- intermetallic NbCo<sub>2</sub> (Immm): SOGGA unit cell volume (6 atoms) 74.36 Å³
- pyrochlore Y<sub>2</sub>Ge<sub>2</sub>O<sub>7</sub>: r²SCAN unit cell volume (88 atoms) 975.0 Å³
- Ag5Br2Cl4 (R-3m): rev-vdW-DF2 unit cell volume (hexagonal axes) 818.4 Å³, number of atoms in the cell 33
- ZrTiTe4 (P2/m): HSE06+D3(BJ) unit cell volume 156.5 Å³, number of formula units Z 1
- intermetallic Zr<sub>3</sub>Zn (Pm-3m): SG4 unit cell volume 79.38 Å³, number of atoms in the cell 4
- In<sub>4</sub>Sb<sub>3</sub>Bi (P-43m): AM05 unit cell volume (Z = 1) 286.6 Å³
- RhAsSe (P2<sub>1</sub>3): r²SCAN unit cell volume 212.6 Å³, number of formula units Z 4, volume per atom 17.72 Å³
- calcium gold antimonide CaAuSb (P6<sub>3</sub>mc): PET-OMat-S (machine-learned potential) unit cell volume (Z = 2) 152.6 Å³